DFT results

At the r2SCAN+rVV10 level, GaGeSe (P3̄m1, no. 164) shows a volume of 24.0 Å³/atom. At the DFT-PBEsol level, RuV₃Sc₂ (R3̄m, no. 166) shows a net magnetic moment of 0.00 μB/atom. According to DFT-PBE, delta′-NbN (P6₃/mmc, no. 194) (+1% biaxial strain in the (0001) plane) has a density of states within about 0.2 eV of the Fermi level of 0.210 states/eV per atom, a mean Fermi velocity of 4.809 10⁵ m/s, an energy relative to the unstrained cell of 4.749 meV/atom and a mean in-plane stress, positive in tension of 6.762 GPa. At the DFT-r2SCAN level, LiRhGa2 (Fm-3m) shows a width of the hyperbolic range of photon energy of 0.00 eV, a chroma C* of 7, a lightness L* of 69, a redness a* of 6, a yellowness b* of -3 and a least plasma energy over polarisations of 7.58 eV. At the GW (G0W0 from PBE) level, MgCaO2 (R-3m) shows a calculated band gap of 6.41 eV. At the DFT-HSE06 level, MoNbCsO₆ (Ima2, no. 46) shows a static dielectric constant of 36.1. At the DFT-HSE06 level, Cs2SrHgBr6 (I4/m) shows a calculated least direct gap of 3.55 eV. According to DFT-r2SCAN, NbTaO₅ (P2/m, no. 10) (remark: doubtful) has a hole mass (harmonic mean over directions) of 4.616 m_e. At the PBE+D3(BJ) level, an atomically thin sheet of alpha-TiBr₃ (2 layers) shows a cleavage energy of 0.27 J/m2. At the DFT-PBE level, VCu₂CsSe₄ (Ama2, no. 40) shows a density of 4.64 g/cm³, an energy above competing phases of -56 meV/atom and a cohesive energy of 3.69 eV/atom. According to r2SCAN+rVV10, YKCs₂Br₆ (Fm3̄m, no. 225) has a volume of 39.4 Å³/atom. At the DFT-PBE level, Cu2Sb-type AlMnGe shows a bulk modulus of 117 GPa.